When V$_\text{O}$[0] in BaSi$_2$O$_5$ [C2/c] (O-rich regime) is calculated with DFT (r2SCAN), the defect formation enthalpy ΔH$_f$ is 5.43 eV.
We ran r²SCAN+rVV10 on Rb6MgS4 [P63mc] and found that its average volume of rubidium atoms by Bader partitioning is 28.9 Å^3, its average volume of magnesium atoms by Bader partitioning is 6.4 Å^3 and its average volume of sulfur atoms by Bader partitioning is 41.5 Å^3.
We ran hybrid DFT (HSE06) on Pt2Pd3 [I4/mmm] (+1.5% biaxial strain in the (110) plane) and found that its cell volume per atom is 15.0 Å³ per atom.
When Y$_2$Ag$_3$Zn [Fmmm] is calculated with DFT (r2SCAN), the yttrium 4d occupation number per atom is 2.2, the mean energy of the filled yttrium 4d states measured from the Fermi level is -2.03 eV, the silver 4d occupation number per atom is 9.8, the mean energy of the filled silver 4d states measured from the Fermi level is -5.16 eV, the zinc 3d occupation number per atom is 10 and the mean energy of the filled zinc 3d states measured from the Fermi level is -7.39 eV.
When CaMgSn [P4/nmm] is calculated with DFT (r2SCAN), the shear modulus of elasticity is 32.1 GPa, the modulus of elasticity is 77.1 GPa, the negative ratio of transverse to axial strain is 0.20, the theoretical density is 3.69 g/cm^3, the K is 43.1 GPa and the universal anisotropy index A^U is 0.15.
We ran DFT (r2SCAN) on CaCu2Al3 [P6/mmm] and found that its average volume of calcium atoms by Bader partitioning is 13.8 Å^3, its average volume of copper atoms by Bader partitioning is 21.5 Å^3 and its average volume of aluminum atoms by Bader partitioning is 14.9 Å^3.
When electrons in Cs2PdI2Br4 [I4/mmm] is calculated with HSE06+SOC, the thermopower S with 1e+18 carriers/cm³ at 600 K is -555 μV/K, the thermopower S with 1e+19 carriers/cm³ at 600 K is -360 μV/K, the thermopower S with 1e+20 carriers/cm³ at 600 K is -184 μV/K and the thermopower S with 1e+21 carriers/cm³ at 600 K is -49 μV/K.
When CdPdPt$_2$O$_6$ [Cmmm] is calculated with DFT (r2SCAN), the n-type DOS effective mass is 5.5 m_0, the effective density of states in the conduction band at 300 K is 3.2e+20 cm⁻³, the energy of the next conduction band above the lowest one is 0.29 eV, the effective mass of holes is 1.3 m_0, the density-of-states mass m$_d$* for holes is 1.4 m_0 and the effective valence band density of states (300 K) is 4.2e+19 cm⁻³.
When Y2NiIrAl [Imm2] is calculated with DFT (r2SCAN), the elastic tensor component C$_{11}$ is 176 GPa, the elastic tensor component C$_{12}$ is 97.6 GPa, the elastic tensor component C$_{13}$ is 86.4 GPa, the elastic tensor component C$_{22}$ is 161 GPa, the elastic tensor component C$_{23}$ is 62.5 GPa and the elastic tensor component C$_{33}$ is 191 GPa.
We ran DFT (r2SCAN) on CoGaIO$_6$ [P$\bar{3}$1c] and found that its energy offset ΔE to the next same-spin valence band is 0.00 eV.
When Br$_\text{S}$ in gudmundite (FeSbS) is calculated with r²SCAN with HSE06 band edges, the ZPL position for hole capture by a center of charge 0 is 0.70 eV, the Franck-Condon shift d$_{FC}$ for capture of a hole by a center of charge 0 is 0.15 eV, the mean energy of the phonons coupled to hole capture by a centre of charge 0 is 35 meV, the lower bound on the Huang–Rhys factor S for hole capture in charge state 0 is 4.2, the crossing-point barrier for nonradiative multiphonon hole capture by the center in charge state 0 is 0.52 eV and the emission peak energy for radiative hole capture in charge state 0 is 0.55 eV.
We ran r²SCAN0 on SrSnF$_6$ [Fm$\bar{3}$m] and found that its cell volume per atom is 20.6 Å³ per atom.
We ran r²SCAN+D3(BJ) on Au$_2$Bi$_2$O$_2$SSe [P4mm] and found that its lowest ω$_{opt}$(Γ) (< 0 if imaginary) is -119.7 cm^-1.
When Rb$_2$USCl$_5$ [I4mm] is calculated with hybrid DFT (HSE06), the calculated band gap is 3.05 eV.
When BaMg6Zn2 [P4/mmm] is calculated with DFT (r2SCAN), the L* (CIELAB colour) is 89, the a* (CIELAB colour) is 0.00, the b* is -6 and the CIE 1976 a,b chroma is 6.
When the Cd$_4$Se$_3$S(230) surface [Pmn2$_1$] is calculated with DFT (r2SCAN), the surface energy is 0.35 J/m2.